First-principles data

Au5Ba7 (C2/m) by DFT (r2SCAN) → Fermi-level DOS including spin-orbit effects 0.62 per eV per atom
Ca6Cu2Sn7 (C2/m) by DFT (r2SCAN) → Fermi-level DOS including spin-orbit effects 0.27 per eV per atom